DFT results

We ran r2SCAN+rVV10 with HSE06 band edges on Ti vacancy in Pb2Ti3O8 in C2/m (site 4h at 0 0.26 0.5) (remark: further charges may be stable) and found that its ε(+2/−2) − E_v is 0.23 eV, its E_c − ε(+2/−2) is 2.59 eV, its ε(−2/−4) − E_v is 0.48 eV and its E_c − ε(−2/−4) is 2.33 eV.

When NH₄RbSO₄ in Pnma, No. 62 is calculated with DFT (r2SCAN), the effective mass of holes in the a direction is 5.5 mₑ, the b-axis hole mass m_h,b is 23 mₑ and the hole effective mass along the c axis is 47 mₑ.

When AgOsCl₅ in C2/c, No. 15 is calculated with r2SCAN+rVV10 shifted to the HSE06 gap, the index of refraction along b at a wavelength of 589 nm is 2.27, the index of refraction at 53° to the a-axis for a wavelength of 589 nm is 2.61 and the refractive index at 33° from [001] at a wavelength of 589 nm is 2.82.

When the (100) surface of Zn2Si2As3P in C2 (ending in half a plane of As over ZnSi, from the bulk band edges) is calculated with DFT (r2SCAN), the surface ionization potential is 5.48 eV.

When S_O–Si_Hf in monoclinic HfO₂ in P2₁/c, No. 14 is calculated with hybrid DFT (HSE06) (remark: some electrons of S_O–Si_Hf(-2) may be the host's own; a level of S_O–Si_Hf may be missing; shallow levels aren't counted), the min. stable charge state is -2 e.

We ran DFT (PBEsol) on Y4CoRh5Sn4 in Pm and found that its d_avg (Y site to first-shell neighbours) is 3.036 Å.

When C₁₂H₂₈Cs₂MgN₁₂O₂₂ in P-1, No. 2 is calculated with r2SCAN+rVV10, the elastic constant C44 is 20.9 GPa, the elastic constant C55 is 7.8 GPa, the elastic constant C66 is 3.0 GPa, the elastic constant C14 is 3.0 GPa, the elastic constant C15 is -0.5 GPa and the elastic constant C16 is 0.3 GPa.

When NaIO₂F₂ in Cmcm, No. 63 is calculated with DFT (r2SCAN), the wavenumber of the highest-lying longitudinal polar phonon is 884 cm^-1.

We ran DFT (r2SCAN) on rock-salt AlN and found that its electron DOS mass m_de is 0.87 mₑ, its CB effective density of states at 300 K is 2e+19 cm⁻³, its gap to the next-higher conduction band is 0.44 eV, its m_h is 0.99 mₑ, its density-of-states mass m_d* for holes is 3.1 mₑ and its N_V (300 K) is 1.4e+20 cm⁻³.

We ran r2SCAN+DMFT at 600 K on Mg₅Nb₃O₁₂ in R3c, No. 161 (double counting: following, bands: r2scan, kelvin: 600) and found that its spectral weight on magnetic ions normalised to the total at the poorer edge of the DMFT energy gap, assigned 0 if there is no gap or a broad band sets it is 0.00 %.

We ran SevenNet-l3i5+D3(BJ) (machine-learned potential) on InGaAl₄P₆ in P3m1, No. 156 (-3% (0001) biaxial strain) and found that its strain energy per atom is 21.35 meV atom⁻¹ and its half-trace of the in-plane stress tensor (compression negative) is -5.649 GPa.

When Rb₄BiPu₃O₁₂ in P-1, No. 2 is calculated with r2SCAN+U, the Pu 6d electron count per atom (filled states) is 1.6, the occupied Pu 6d band center relative to the valence band maximum is -3.46 eV, the Pu 5f electron count per atom (filled states) is 4.8, the occupied Pu 5f band center relative to the valence band maximum is -1.94 eV, the O 2p electron count per atom (filled states) is 4.7 and the occupied O 2p band center relative to the valence band maximum is -2.51 eV.

We ran r2SCAN+U on Cr4V2O9 in P-3c1 (at 300 K) and found that its a-axis lattice thermal conductivity is 20 W/(m K), its lattice thermal conductivity κ_l in the b direction is 20 W/(m K) and its lattice part of the thermal conductivity along c is 20 W/(m K).

We ran r2SCAN with HSE06 band edges on Al_N in Al₁₇O₂₁N₃ in P1, No. 1 (at (0.48, 0.24, 0.51), Wyckoff 1a) and found that its acceptor ionization energy (0/−1) is 5.22 eV, its E_c − ε(0/−1) is 0.65 eV, its ε(−1/−2) − E_v is 5.45 eV and its E_c − ε(−1/−2) is 0.42 eV.

We ran DFT (LDA) on U₃Ru₂NiAl₃ in P-62m, No. 189 and found that its electronic density of states near the Fermi level (within about 0.2 eV) is 1.921 states/eV per atom, its DOS spin polarization near E_F is 53.45 % and its max. atomic spin moment m_s is 1.245 μ_B.

When Hf₂TiAuN in P4/mmm, No. 123 is calculated with DFT (r2SCAN), the fractional change in magnetic moment per fractional change in volume is 1.58 and the bulk modulus (K) is 186 GPa.

We ran r2SCAN+rVV10 on Ba₅Sb₂O₂ in P4/mmm, No. 123 and found that its calculated density is 5.36 g/cm^3, its decomposition energy (negative if stable) is 42 meV atom⁻¹ and its cohesion energy is 4.49 eV per atom.

When K₂Tl₃InBr₆ in C2, No. 5 (+1.5% (001) biaxial strain) is calculated with AM05, the calculated smallest valence-to-conduction band gap at the same k-point is 2.626 eV.

When Ba₄ScU₃O₁₂ in C2/m, No. 12 is calculated with r2SCAN+U, the N_V (300 K) is 3.2e+20 cm⁻³, the splitting between the top valence band and the next same-spin band is 0.04 eV and the energy distance to the opposite-spin VBM is 2.78 eV.

We ran r2SCAN+rVV10 on C6H4Cl2CuN2 in P21/c and found that its principal EFG component V_zz at the Cu site is -13.3 ×10²¹ V/m², its (V_xx − V_yy)/V_zz at the Cu site is 0.26, its Cu NQCC (absolute value) is 70.6 MHz and its highest NQR transition frequency for Cu is 35.7 MHz.

We ran r2SCAN+U+rVV10 on Cs₂RbVBr₆ in Fm-3m, No. 225 and found that its distance to the convex hull is 39 meV atom⁻¹ and its calculated density is 3.95 g/cm^3.

We ran r2SCAN+rVV10 on C₅H₁₂GaN in P2₁/c, No. 14 and found that its mean N Bader volume is 10.4 Å3, its mean H Bader volume is 7.9 Å3, its mean Ga Bader volume is 14.0 Å3 and its mean C Bader volume is 8.0 Å3.

When Al₂Ge₂O₇ in C2/m, No. 12 is calculated with DFT (r2SCAN), the elastic constant C11 is 308 GPa, the elastic constant C12 is 163 GPa, the elastic constant C13 is 132 GPa, the elastic constant C22 is 250 GPa, the elastic constant C23 is 113 GPa and the elastic constant C33 is 313 GPa.

When Mg₃Zn₄Ga₄ in Immm, No. 71 is calculated with DFT (r2SCAN), the reflectivity at 450 nm is 74 %, the reflectivity at 550 nm is 76 %, the reflectivity at 633 nm is 73 % and the reflectivity at 650 nm is 72 %.